Computed values

## MnTi2O6 [P42/mnm]
HSE06 results
Young's modulus in HSE06: 331 GPa
shear modulus in HSE06: 130 GPa
bulk modulus in HSE06: 246 GPa
Young's modulus over density: 72.0 GPa cm³/g

## Ra<sub>4</sub>AcThMo<sub>2</sub>O<sub>12</sub> [Pm]
HSE06 results
Young's modulus in HSE06: 107 GPa
shear modulus in HSE06: 41 GPa
bulk modulus: 97 GPa